First-principles data

- zinc-blende CSi, Pd interstitial, under the most favorable growth conditions for the defect: r²SCAN with HSE06 band edges (remark: further charges may be stable) E_f(q = +4, EF = E_VBM) 8.04 eV, E_f(q = +3, EF = E_VBM) 7.68 eV, E_f(q = +2, EF = E_VBM) 7.05 eV, E_f(q = +1, EF = E_VBM) 7.40 eV, E_f(q = 0, EF = E_VBM) 8.53 eV
- CuNiSbS3 (P212121), Fe on Ni's site, in the growth that favours it most: r²SCAN with HSE06 band edges (remark: further charges may be stable) E_f(q = +1, EF = E_VBM) 0.25 eV, E_f(q = 0, EF = E_VBM) 0.90 eV, E_f(q = -1, EF = E_VBM) 2.35 eV, E_f(q = -2, EF = E_VBM) 3.74 eV
- Bi5NO10 (P21/c), Mg-for-Bi substitution, Wyckoff 4e, x = 0.3, y = 0.56, z = 0.41, equilibrated with the competing phases the compound would decompose into: r²SCAN with HSE06 band edges (remark: further charges may be stable) E_f(q = 0, EF = E_VBM) 1.80 eV, E_f(q = -1, EF = E_VBM) 2.70 eV
- Y2O2Te (I4/mmm), Co on Y's site, in the growth that favours it most: r²SCAN with HSE06 band edges E_f(q = -1, EF = E_VBM) 2.61 eV, E_f(q = -2, EF = E_VBM) 4.28 eV